DFT results

When holes in Ge2TeSe in Pm is calculated with HSE06 with spin–orbit coupling, the highest power factor over relaxation time (with a coefficient of at least 100 microvolt per K, 300 K) is 1.7 ×10¹⁰ W/(m K² s) and the highest power factor over relaxation time (with a coefficient of at least 100 microvolt per K, 600 K) is 43 ×10¹⁰ W/(m K² s).
When Ba2 Ge3 Rh2 Si3 in No. 5 (uniaxially strained by -2.25% along [001]) is calculated with DFT (PBEsol), the lowest optical phonon at the zone centre (negative if imaginary) is 85.20 cm⁻¹.
When Bi2IrO5 in Immm is calculated with r²SCAN+rVV10, the density is 11.00 g/cm³, the energy above competing phases is 173 meV/atom, the cohesive energy is 4.41 eV/atom and the states at Fermi level is 0.23 per eV per atom.
When Li3 S6 Sn2 U1 in No. 12 is calculated with DFT (r2SCAN), the energy above hull is 49 meV/atom, the cohesive energy is 4.05 eV/atom, the density is 4.41 g/cm³ and the formation energy with spin-orbit coupling is -1.186 eV/atom.
When V2O in P-3m1 (on the lattice of Ti2O) is calculated with DFT-LDA, the lowest optical phonon at the zone centre (negative if imaginary) is -47.99 cm⁻¹.
When As2 Gd1 Nd1 O2 Zn2 in No. 99 is calculated with r²SCAN shifted to the HSE06 gap (remark: 4f levels left out), the computed onset above band gap is 0.90 eV, the onset of direct absorption at 10 per μm is 3.06 eV, the direct absorption at 589 nm is 0.21 per μm and the efficiency of an ideal solar cell 0.5 μm thick by direct absorption is 10.0 %.
We ran r²SCAN shifted to the HSE06 gap on Bi1 Na4 S8 Tb3 in No. 166 and found that its refractive index at long wavelengths is 2.36, its electronic permittivity is 5.57, its refractive index at 589 nm is 2.50, its birefringence at long wavelengths is 0.150, its birefringence at 589 nm is 0.191 and its Abbe number is 13.
When Ba1 Cd3 Li1 Sb4 Y1 in No. 11 (temperature: 600, bands: hse06, doping: 19) is calculated with Boltzmann transport at a constant relaxation time (r²SCAN's bands fitted to HSE06's, with spin-orbit coupling), the Seebeck coefficient with 10¹⁹ holes per cm³ at 600 K from the bands alone is 263 μV/K, the conductivity mass with 10¹⁹ holes per cm³ at 600 K is 0.31 mₑ, the complexity factor with 10¹⁹ holes per cm³ at 600 K is 1.6, the peak power factor with holes at 600 K for 10 fs is 12.5 μW/(cm K²), the peak power factor with holes at 600 K for 10 fs along the best axis is 13.7 μW/(cm K²) and the ratio of the best axis's peak power factor with holes at 600 K to the worst axis's at that doping is 1.2.
When As1 Bi2 Rb3 in No. 15 is calculated with r²SCAN+rVV10, the field gradient Vzz (Bi) is -96.6 ×10²¹ V/m², the field gradient's asymmetry (Bi) is 0.73, the quadrupole coupling size (Bi) is 986 MHz, the highest NQR line (Bi) is 157 MHz, the field gradient Vzz (As) is -24.6 ×10²¹ V/m² and the field gradient's asymmetry (As) is 0.75.
We ran r²SCAN+rVV10 on As4 Cd2 Ge1 Si1 in No. 82 (at a temperature of 600 K) and found that its lattice thermal conductivity within one 100 nm grain (a) is 1.8 W/(m K), its lattice thermal conductivity within one 100 nm grain (b) is 1.8 W/(m K) and its lattice thermal conductivity within one 100 nm grain (c) is 1.4 W/(m K).
We ran GW (G₀W₀@r²SCAN) on K8NaLi3Sb4 in Imm2 and found that its computed band gap is 1.4 eV.
We ran DFT (r2SCAN) on As4 Ca5 P4 in No. 12 (remark: without LO-TO splitting) and found that its highest zone-center phonon is 461 cm⁻¹.